DFT results

When MgCo (space group Fd-3m) is calculated with PBEsol, quasi-harmonic to first order, at constant pressure, with the electrons' part, if any, the C_p at 300 K (PBEsol) is 48.2 J/(mol K). We ran PBEsol, quasi-harmonic to first order, at constant pressure, with the electrons' part, if any on NpPd7 (space group Fm-3m) and found that its C_p at 300 K (PBEsol) is 208.0 J/(mol K).